{"compound": "MnIn(BF4)F2", "space_group": "C2", "method": "r2SCAN + SOC", "spin magnetization μ₀M [T]": 0.36}
{"compound": "Mn2Co2GeSi", "space_group": "Pmc21", "method": "r2SCAN + SOC", "spin magnetization μ₀M [T]": 1.24}
{"compound": "tetragonal K3Cr(O2)4", "space_group": "I-42m, no. 121", "method": "r2SCAN + SOC", "spin magnetization μ₀M [T]": 0.07}
{"compound": "tetragonal LuFe2Si2", "space_group": "I4/mmm, no. 139", "method": "r2SCAN + SOC", "spin magnetization μ₀M [T]": 0.77}
{"compound": "tetragonal SrCo2Sb2", "space_group": "I4/mmm, no. 139", "method": "r2SCAN + SOC", "spin magnetization μ₀M [T]": 0.21}
{"compound": "Sc2CoNi3", "space_group": "R-3m", "method": "r2SCAN + SOC", "spin magnetization μ₀M [T]": 0.18}
{"compound": "orthorhombic Fe6Ni5Cu", "space_group": "Cmmm, no. 65", "method": "r2SCAN + SOC", "spin magnetization μ₀M [T]": 1.79}
{"compound": "tetragonal Ni9ZnSi2", "space_group": "P4/mmm, no. 123", "method": "r2SCAN + SOC", "spin magnetization μ₀M [T]": 0.21}